Calculated properties

* CuLaBaTeSe₂ in No. 62: HSE06 calculated band gap 1.50 eV
* cadmium tin phosphide (110)/aluminum fluoride (101̄4): r2SCAN+rVV10 work of separation 0.66 J/m², shortest distance across 2.21 Å, interface dipole -2.13 eV
* EuBa₃F₁₀ in No. 2: r²SCAN volume 16.6 Å³ per atom
* Pt2NiIn in P4/mmm: r²SCAN net magnetic moment 0.20 μB per atom
* Ag2HfWO6 in Fm-3m: GW (G0W0 from HSE06) calculated band gap 3.12 eV
* PtSrN in No. 131: r²SCAN bulk modulus 108 GPa
* Ag₂CaO₄ in No. 88: PBEsol formation energy -1.05 eV per atom
* ordered Rb₁.₅K₀.₅O in No. 12: r2SCAN+rVV10 electrons per atom (filled shells, Rb 4p) 6.0, band centre from the valence band top (filled shells, Rb 4p) -10.98 eV, electrons per atom (filled shells, K 3p) 6.0, band centre from the valence band top (filled shells, K 3p) -13.65 eV, electrons per atom (filled shells, O 2p) 5.4, band centre from the valence band top (filled shells, O 2p) -0.33 eV
* InHOSe in No. 11: PBEsol lowest optical phonon at the zone centre (negative if imaginary) 58.90 cm⁻¹
* omeiite (OsAs2) in Pnnm: r²SCAN hole mass (along b) 0.78 m_e, hole mass (along a) 1.1 m_e, hole mass (along c) 1.3 m_e
* HgNa₄P₂ in No. 166: r2SCAN+rVV10 with HSE06 band edges p type limit above valence band 0.55 eV, n type limit below conduction band -0.43 eV
* ZnSrO₂ in No. 166, at 300 kelvin: r²SCAN frequency below which heat is carried (50%) 55 cm-1, frequency below which heat is carried (90%) 126 cm-1
* SnGaPd₁₄ in No. 123: r²SCAN plasma frequency 4.63 eV, rms Fermi velocity 3.56 ×10⁵ m/s, resistivity times mean free path 9.65 ×10⁻¹⁶ Ω m², lowest plasma frequency 4.38 eV, highest plasma frequency 4.75 eV, resistivity times mean free path along best axis 9.43 ×10⁻¹⁶ Ω m²
* NiCsS₂ in No. 71: PET-OMat-S (machine-learned potential) lowest optical phonon at the zone centre (negative if imaginary) 10.17 cm⁻¹
* Ca₁₁C₂N₁₀ in No. 136: r²SCAN nearest neighbours (C–N) 1.23 Å, nearest neighbours (Ca–N) 2.30 Å
* CsBe2VF8 in R-3: r2SCAN+U volume 14.9 Å³ per atom
* LuLaMgSiO₆ in No. 146: PBEsol static dielectric constant 20.0
* Al₃Ir₂NiZrSc₂ in No. 38: r²SCAN states at Fermi level with spin-orbit coupling 0.60 per eV per atom, cohesive energy with spin-orbit coupling 5.52 eV/atom
* CuRhSiS4 in Imma, (101) surface, ending in Si over Cu: r²SCAN work function 5.23 eV
* PuOF₂ in No. 15: r2SCAN+U electrons per atom (filled shells, Pu 6d) 1.2, band centre from the valence band top (filled shells, Pu 6d) -3.96 eV, electrons per atom (filled shells, Pu 5f) 4.6, band centre from the valence band top (filled shells, Pu 5f) -1.62 eV, electrons per atom (filled shells, O 2p) 4.7, band centre from the valence band top (filled shells, O 2p) -2.52 eV
* Fe3Pt2Pd in P2/m: PBEsol density of states within about 0.2 eV of the Fermi level 0.639 states/eV per atom, spin polarisation near the Fermi level -40.12 %, largest spin moment on one atom 2.881 μB
* CaAuSe₂O₆ in No. 15: r²SCAN elastic constant (C46) -5.8 GPa
* Al₂Co₂RuFeTi₂ in No. 115: WC density of states within about 0.2 eV of the Fermi level 0.121 states/eV per atom
* Al₃PdBa in No. 63: r²SCAN mean Bader basin volume (Ba) 25.5 Å³, mean Bader basin volume (Pd) 31.2 Å³, mean Bader basin volume (Al) 18.3 Å³